Computed values

We ran r²SCAN on RbYbO2 (space group No. 166) and found that its elastic tensor component C11 is 200 GPa, its elastic tensor component C12 is 53.4 GPa, its elastic tensor component C13 is 37.6 GPa, its elastic tensor component C33 is 167 GPa, its elastic tensor component C44 is 35.6 GPa and its elastic tensor component C14 is 6.2 GPa.
When TaC(001) (rock salt type) covered by Co(0001) is calculated with r2SCAN+rVV10 (remark: this method failed its lab check), the interface separation energy is 3.17 J m-2, the work of adhesion (capped at twice the metal surface energy) is 3.17 J m-2 and the wetting angle is 76 °.
We ran r²SCAN on Sr3In2Ga9 (space group No. 71) and found that its principal EFG component V_zz at the In site is -7.93 ×10²¹ V/m², its In-site field-gradient asymmetry parameter is 0.70, its abs(C_Q) for In is 148 MHz and its highest nuclear quadrupole resonance frequency of indium is 23.7 MHz.
We ran r2SCAN with HSE06 band edges on the Li(Mg) defect in rutile MgF2 (in the growth that favours it most) (remark: further charges may be stable) and found that its formation energy at the VBM for charge state 0 is 0.96 eV and its formation energy at the VBM for charge state -1 is 3.85 eV.